DFT results

[DFT (LDA)] Rb4Se3S (P3m1): conventional cell volume = 264.1 Å³, number of formula units Z = 1
[DFT (r2SCAN)] Hf2Pd4Pt9 (Cmmm): conventional cell volume = 938.4 Å³, number of formula units Z = 4, volume per atom = 15.64 Å³
[optB88-vdW] Cs2Na2Cd2Te3Se (C2, no. 5): conventional cell volume = 711.9 Å³, number of formula units Z = 2, volume per atom = 35.60 Å³
[DFT (PBEsol)] MnP-type rhodium germanide: conventional cell volume (Z = 4) = 119.4 Å³
[DFT (PBE)] Ru4RhCoAl6 intermetallic (P4mm, no. 99): conventional cell volume (Z = 1) = 160.1 Å³, volume per atom = 13.34 Å³
[DFT (r2SCAN)] CdZn5S4Te2 (P3m1, no. 156): conventional cell volume = 279.3 Å³, number of formula units Z = 1
[DFT (PBE)] Ag2PdPbO4 (I-4m2): conventional cell volume = 229.9 Å³, number of atoms in the cell = 16
[PBE+D3] BaAlSiH (P3m1, no. 156): conventional cell volume = 83.42 Å³, number of atoms in the cell = 4, volume per atom = 20.85 Å³
[PET-OMat-S+D3(BJ) (machine-learned potential)] CH8N4O4S (P-1, no. 2): conventional cell volume = 324.3 Å³, number of formula units Z = 2
[DFT (PBEsol)] CuPdNi2Ge2 (P4mm): conventional cell volume (Z = 1) = 78.98 Å³
[rVV10] β-oxygen (O): conventional cell volume (hexagonal axes, 6 atoms) = 106.0 Å³, volume per atom = 17.67 Å³
[PET-MAD-S 1.6+D3(BJ) (machine-learned potential)] Ga2AlAs3 (gallium aluminum arsenide) (P3m1, no. 156): conventional cell volume (Z = 1) = 134.9 Å³
[Stillinger-Weber (force field)] ordered Hg0.75Zn0.25Te (Amm2, no. 38): conventional cell volume (16 atoms) = 516.5 Å³, volume per atom = 32.28 Å³
[hybrid DFT (HSE06)] LuMg2TaO6 (lutetium magnesium tantalum oxide) (Cm, no. 8): conventional cell volume (20 atoms) = 230.2 Å³
[DFT (PBE)] Mg7Ta (Fm-3m): conventional cell volume (32 atoms) = 674.3 Å³, volume per atom = 21.07 Å³
[SevenNet-0 (machine-learned potential)] ordered In0.5Al0.5As (P3m1, no. 156): conventional cell volume = 318.1 Å³, number of atoms in the cell = 12